Computed values

We ran DFT-r2SCAN on Ca6Se3S2 [C2/m] and found that its unit-cell volume (Z = 2) is 589.7 Å³.
We ran r²SCAN+rVV10 on Cs2Ge2BrCl5 [Cm] and found that its unit-cell volume is 610.8 Å³ and its number of atoms in the cell is 20.
We ran DFT-PBEsol on In3AlP2Sb2 [Amm2] and found that its unit-cell volume (16 atoms) is 460.8 Å³.
We ran PET-OMat-S (machine-learned potential) on tantalum zirconium ruthenium nitride (TaZrRuN3) [P-6] and found that its unit-cell volume (Z = 1) is 70.44 Å³ and its volume per atom is 11.74 Å³.